Calculated properties

[AMSET without the carriers' screening of phonons (r²SCAN's bands fitted to HSE06's, with spin-orbit coupling)] Ga4Se3 [Pnnm]: relative contribution of polar optical phonons to hole scattering in the pure crystal at 600 K = 92 %, p-type power factor anisotropy at 600 K (AMSET, best-axis peak over worst-axis value at the same doping) = 12.6, maximum p-type power factor along the best axis at 600 K from AMSET = 7.3 μW/(cm K²), AMSET electrical conductivity at 600 K for a hole concentration of 10¹⁹ cm⁻³ = 32 S/cm, AMSET-calculated mobility at 600 K for a hole concentration of 10¹⁹ cm⁻³ = 20 cm²/Vs
[r2SCAN meta-GGA] ScPt4In3 [No. 139]: reflectivity (450 nm) = 45 %, reflectivity (550 nm) = 55 %, reflectivity (633 nm) = 65 %, reflectivity (650 nm) = 67 %
[PET-OMat-S (machine-learned potential)] LaGaSe2 [No. 166]: lowest Γ-point phonon frequency excluding acoustic modes (imaginary reported as negative) = 47.23 cm⁻¹
[MACE-MPA-0 (machine-learned potential)] ScNiPdIn [No. 216]: Hill-averaged shear modulus G_H = 36.11 GPa, Hill Young's modulus E_H = 97.39 GPa, elastic stiffness coefficient c11 = 173.1 GPa, elastic stiffness coefficient c12 = 51.77 GPa, elastic stiffness coefficient c13 = 96.04 GPa, elastic stiffness coefficient c33 = 129.1 GPa
[HSE06 hybrid DFT] PtSSe, I substituting for Se in a sheet, 1 in 12 (remark: doubtful: a missing or small moment may come from starting with too little spin, or none): energy of substitution = 1.69 eV
[HSE06 hybrid DFT] non-crystalline Y40O60 (at.%), Bi substituting for Y, mean over sites (remark: this method missed its lab check; a learned potential made the glass): vertical (Franck–Condon) +2 → +1 transition level above the VBM = 3.24 eV, E_c − E_vert(+2→+1) = 1.95 eV, vertical (Franck–Condon) +1 → +2 transition level above the VBM = 0.19 eV, E_c − E_vert(+1→+2) = 5.01 eV, vertical (Franck–Condon) +1 → 0 transition level above the VBM = 2.46 eV, E_c − E_vert(+1→0) = 2.73 eV
[r2SCAN meta-GGA] Sr2Ag2ZrS5 [No. 12]: specific heat capacity at constant volume c_V (T = 298 K) = 0.365 J/g·K
[r²SCAN+rVV10] Nb2IrSe6 [No. 12]: average Ir Bader charge = 0.06 e, average Nb Bader charge = 1.69 e, average Se Bader charge = -0.57 e